{"formula": "P-6m2 LiPd(10-11) on P63/mmc Mg(0001)", "xc": "r²SCAN+rVV10", "work of separation W_sep [J/m2]": 2.07, "minimum interfacial distance [Å]": 2.61, "ΔΦ (LiPd relative to Mg) [eV]": -0.0946}
{"formula": "cubic Ge (100) deposited on orthorhombic MgSiN2 (100)", "xc": "r²SCAN+rVV10", "work of separation W_sep [J/m2]": 1.69, "minimum interfacial distance [Å]": 1.90, "interfacial dipole energy [eV]": 0.654}
{"formula": "I4/mcm V5Si3(100) on Pa-3 MgSe2(100)", "xc": "r²SCAN+rVV10", "remark": "this method failed a lab check: work of separation", "work of separation W_sep [J/m2]": 3.06}
{"formula": "Fm-3m NdSb(100) on Pm-3m SrTiO3(100)", "xc": "r²SCAN+rVV10", "remark": "this method failed a lab check: work of separation", "work of separation W_sep [J/m2]": 0.89}
{"formula": "Pm-3m TmMg(100) on Fm-3m Au(100), fit 4", "xc": "r²SCAN+rVV10", "work of separation W_sep [J/m2]": 4.40, "minimum interfacial distance [Å]": 2.78, "ΔΦ (TmMg relative to Au) [eV]": -1.95}
{"formula": "tetragonal Ta2Si (211) deposited on cubic TaN (100)", "xc": "r²SCAN+rVV10", "work of separation W_sep [J/m2]": 3.18, "minimum interfacial distance [Å]": 2.27, "ΔΦ (Ta2Si relative to TaN) [eV]": 1.34}
{"formula": "I4/mmm Bi2O2Te(103) on Fm-3m NaBr(100)", "xc": "r²SCAN+rVV10", "work of separation W_sep [J/m2]": 0.50, "minimum interfacial distance [Å]": 2.38, "interfacial dipole energy [eV]": 0.20}
{"formula": "tetragonal Y2BiO2 (103) deposited on rhombohedral RbLaO2 (10-14), fit 2", "xc": "r²SCAN+rVV10", "remark": "this method failed a lab check: work of separation", "work of separation W_sep [J/m2]": 0.882}